Simulation summary

* Sr3BiO6 (P21/c): DFT (r2SCAN) Bi-site Vzz -13.3 ×10²¹ V/m², asymmetry parameter of the electric field gradient at Bi 0.65, abs(CQ) for Bi 136 MHz, Bi NQR frequency ν_NQR (highest line) 21.9 MHz
* sodium silver nickel oxide (Na2AgNiO4) (P2/m): r2SCAN+U Ag-site Vzz -11.9 ×10²¹ V/m², asymmetry parameter of the electric field gradient at Ag 0.30, Ni-site Vzz 2.07 ×10²¹ V/m², asymmetry parameter of the electric field gradient at Ni 0.63, abs(CQ) for Ni 8.11 MHz, Ni NQR frequency ν_NQR (highest line) 4.32 MHz
* K3ScSb2Se6 (C2/m): r2SCAN+rVV10 Sc-site Vzz 0.64 ×10²¹ V/m², asymmetry parameter of the electric field gradient at Sc 0.20, abs(CQ) for Sc 3.43 MHz, Sc NQR frequency ν_NQR (highest line) 0.732 MHz, Sb-site Vzz -0.84 ×10²¹ V/m², asymmetry parameter of the electric field gradient at Sb 0.03
* cobalt platinum germanide (CoPtGe2) (Pmc21): DFT (r2SCAN) Co-site Vzz -1.84 ×10²¹ V/m², asymmetry parameter of the electric field gradient at Co 0.44, abs(CQ) for Co 18.7 MHz, Co NQR frequency ν_NQR (highest line) 3.93 MHz
* roterbärite (BiCuPdSe3): DFT (r2SCAN) Bi-site Vzz -28.8 ×10²¹ V/m², asymmetry parameter of the electric field gradient at Bi 0.65, abs(CQ) for Bi 294 MHz, Bi NQR frequency ν_NQR (highest line) 47.2 MHz, Cu-site Vzz 2.46 ×10²¹ V/m², asymmetry parameter of the electric field gradient at Cu 0.39
* Ag2Cr3TaS8 (P2/m): DFT (r2SCAN) Ag-site Vzz -2.99 ×10²¹ V/m², asymmetry parameter of the electric field gradient at Ag 0.62, Ta-site Vzz 5.00 ×10²¹ V/m², asymmetry parameter of the electric field gradient at Ta 0.44, abs(CQ) for Ta 383 MHz, Ta NQR frequency ν_NQR (highest line) 80.4 MHz
* gadolinium copper germanide (GdCuGe) (P63/mmc): DFT (r2SCAN) Gd-site Vzz -2.24 ×10²¹ V/m², asymmetry parameter of the electric field gradient at Gd 0.00, abs(CQ) for Gd 68.8 MHz, Gd NQR frequency ν_NQR (highest line) 34.4 MHz, Cu-site Vzz 7.49 ×10²¹ V/m², asymmetry parameter of the electric field gradient at Cu 0.00
* Sc4Si2N (I4/mmm): DFT (r2SCAN) Si-site Vzz -1.57 ×10²¹ V/m², asymmetry parameter of the electric field gradient at Si 0.00, N-site Vzz 3.10 ×10²¹ V/m², asymmetry parameter of the electric field gradient at N 0.00, abs(CQ) for N 1.53 MHz, N NQR frequency ν_NQR (highest line) 1.15 MHz
* AgZnGaS3 (Cm): DFT (r2SCAN) Ag-site Vzz -3.28 ×10²¹ V/m², asymmetry parameter of the electric field gradient at Ag 0.12, Zn-site Vzz 2.35 ×10²¹ V/m², asymmetry parameter of the electric field gradient at Zn 0.79, abs(CQ) for Zn 6.93 MHz, Zn NQR frequency ν_NQR (highest line) 1.90 MHz
* erbium iron silicide (Er2FeSi2) (C2/m): DFT (r2SCAN) Fe-site Vzz 3.19 ×10²¹ V/m², asymmetry parameter of the electric field gradient at Fe 0.89
* lanthanum rhodium gallium boride (La2Rh5GaB2) (P4/mbm): DFT (r2SCAN) La-site Vzz 30.0 ×10²¹ V/m², asymmetry parameter of the electric field gradient at La 0.29, abs(CQ) for La 149 MHz, La NQR frequency ν_NQR (highest line) 31.8 MHz, Ga-site Vzz 6.30 ×10²¹ V/m², asymmetry parameter of the electric field gradient at Ga 0.00
* Sn3Te2S (C2/c): r2SCAN+rVV10 S-site Vzz 3.09 ×10²¹ V/m², asymmetry parameter of the electric field gradient at S 0.15, abs(CQ) for S 5.18 MHz, S NQR frequency ν_NQR (highest line) 2.60 MHz
* Nb-Co-Ni compound NbCoNi6 (C2/m): DFT (r2SCAN) Nb-site Vzz -1.58 ×10²¹ V/m², asymmetry parameter of the electric field gradient at Nb 0.13, abs(CQ) for Nb 12.2 MHz, Nb NQR frequency ν_NQR (highest line) 2.03 MHz, Co-site Vzz 4.61 ×10²¹ V/m², asymmetry parameter of the electric field gradient at Co 0.24
* Ba-Sr compound Ba5Sr (Cmmm): DFT (r2SCAN) Sr-site Vzz 1.17 ×10²¹ V/m², asymmetry parameter of the electric field gradient at Sr 0.44, abs(CQ) for Sr 8.62 MHz, Sr NQR frequency ν_NQR (highest line) 1.41 MHz
* Ni2AgGa2 (P4/mbm): DFT (r2SCAN) Ni-site Vzz 0.42 ×10²¹ V/m², asymmetry parameter of the electric field gradient at Ni 0.59, abs(CQ) for Ni 1.65 MHz, Ni NQR frequency ν_NQR (highest line) 0.871 MHz, Ag-site Vzz 4.13 ×10²¹ V/m², asymmetry parameter of the electric field gradient at Ag 0.00
* copper plutonium sulfide (CuPu3S6) (Cmc21): DFT (r2SCAN) Cu-site Vzz -1.24 ×10²¹ V/m², asymmetry parameter of the electric field gradient at Cu 0.16, abs(CQ) for Cu 6.60 MHz, Cu NQR frequency ν_NQR (highest line) 3.32 MHz
* CaPt4In (F-43m): DFT (r2SCAN) Ca-site Vzz 0.00 ×10²¹ V/m², In-site Vzz 0.00 ×10²¹ V/m²
* RbPaAt6 (C2/m): r2SCAN+rVV10 Rb-site Vzz -1.65 ×10²¹ V/m², asymmetry parameter of the electric field gradient at Rb 0.47, abs(CQ) for Rb 5.32 MHz, Rb NQR frequency ν_NQR (highest line) 2.75 MHz, Pa-site Vzz 5.61 ×10²¹ V/m², asymmetry parameter of the electric field gradient at Pa 0.32
* Ni3OF5 (Pmn21): r2SCAN+U O-site Vzz 16.5 ×10²¹ V/m², asymmetry parameter of the electric field gradient at O 0.14, abs(CQ) for O 10.2 MHz, O NQR frequency ν_NQR (highest line) 3.05 MHz
* PrAgAl2 (R-3m): DFT (r2SCAN) Al-site Vzz 1.16 ×10²¹ V/m², asymmetry parameter of the electric field gradient at Al 0.02, abs(CQ) for Al 4.11 MHz, Al NQR frequency ν_NQR (highest line) 1.23 MHz
* Sn4As2P (I-42m): r2SCAN+rVV10 Sn-site Vzz -4.21 ×10²¹ V/m², asymmetry parameter of the electric field gradient at Sn 0.35, As-site Vzz 5.25 ×10²¹ V/m², asymmetry parameter of the electric field gradient at As 0.00, abs(CQ) for As 39.5 MHz, As NQR frequency ν_NQR (highest line) 19.8 MHz
* NdMo2SbO9 (C2/c): DFT (r2SCAN) Sb-site Vzz -40.1 ×10²¹ V/m², asymmetry parameter of the electric field gradient at Sb 0.04, abs(CQ) for Sb 526 MHz, Sb NQR frequency ν_NQR (highest line) 158 MHz
* Ca4AgAu3 (Pmm2): DFT (r2SCAN) Ag-site Vzz 6.18 ×10²¹ V/m², asymmetry parameter of the electric field gradient at Ag 0.66
* Ba2RhSbN (P4/mmm): r2SCAN+rVV10 Ba-site Vzz 12.8 ×10²¹ V/m², asymmetry parameter of the electric field gradient at Ba 0.30, abs(CQ) for Ba 72.8 MHz, Ba NQR frequency ν_NQR (highest line) 37.0 MHz, Rh-site Vzz -16.9 ×10²¹ V/m², asymmetry parameter of the electric field gradient at Rh 0.00
* Nb3WMn4 (Pmmm): DFT (r2SCAN) W-site Vzz -2.44 ×10²¹ V/m², asymmetry parameter of the electric field gradient at W 0.08
* paracostibite (cobalt antimony sulfide): DFT (r2SCAN) Co-site Vzz -2.74 ×10²¹ V/m², asymmetry parameter of the electric field gradient at Co 0.56, abs(CQ) for Co 27.9 MHz, Co NQR frequency ν_NQR (highest line) 5.77 MHz, Sb-site Vzz 37.1 ×10²¹ V/m², asymmetry parameter of the electric field gradient at Sb 0.16
* La5Pb3As (P63/mcm): DFT (r2SCAN) Pb-site Vzz 24.0 ×10²¹ V/m², asymmetry parameter of the electric field gradient at Pb 0.01, As-site Vzz -2.46 ×10²¹ V/m², asymmetry parameter of the electric field gradient at As 0.00, abs(CQ) for As 18.5 MHz, As NQR frequency ν_NQR (highest line) 9.24 MHz
* Sc-Zr compound Sc3Zr (P-6m2): DFT (r2SCAN) Zr-site Vzz 7.58 ×10²¹ V/m², asymmetry parameter of the electric field gradient at Zr 0.00, abs(CQ) for Zr 32.3 MHz, Zr NQR frequency ν_NQR (highest line) 9.68 MHz
* tetragonal CsPb2Cl5 (I4/mcm): r2SCAN+rVV10 Cs-site Vzz 0.147 ×10²¹ V/m², asymmetry parameter of the electric field gradient at Cs 0.00, abs(CQ) for Cs 0.012 MHz, Cs NQR frequency ν_NQR (highest line) 0.003 MHz, Pb-site Vzz 14.6 ×10²¹ V/m², asymmetry parameter of the electric field gradient at Pb 0.90
* YPt6Cu6 (Immm): DFT (r2SCAN) Y-site Vzz -3.36 ×10²¹ V/m², asymmetry parameter of the electric field gradient at Y 0.81
* barium copper bismuth antimonide (Ba2Cu4BiSb3) (P-4m2): DFT (r2SCAN) Ba-site Vzz 2.99 ×10²¹ V/m², asymmetry parameter of the electric field gradient at Ba 0.16, abs(CQ) for Ba 17.0 MHz, Ba NQR frequency ν_NQR (highest line) 8.55 MHz, Bi-site Vzz -73.8 ×10²¹ V/m², asymmetry parameter of the electric field gradient at Bi 0.00
* Ir-Cu compound IrCu2 (P-3m1): DFT (r2SCAN) Cu-site Vzz -1.78 ×10²¹ V/m², asymmetry parameter of the electric field gradient at Cu 0.00, abs(CQ) for Cu 9.47 MHz, Cu NQR frequency ν_NQR (highest line) 4.73 MHz